Simulation summary

Within r2SCAN and r2SCAN+rVV10, monoclinic Se₂O₂F₂ in C2, No. 5 is found to have a static dielectric constant κ of 8.9.
Within DFT-r2SCAN, tetragonal RbLiCaSe₂ in I4̄m2, No. 119 is found to have a hole conductivity effective mass (directional harmonic mean) of 1.628 m_e.
Within r2SCAN+rVV10, monoclinic C₄H₁₀Cl₂GaN in P2₁/c, No. 14 is found to have a heat of formation of -0.42 eV atom⁻¹.
Within DFT-r2SCAN, monoclinic CoNiSi in C2/m, No. 12 is found to have a computed Eg of 0.00 eV.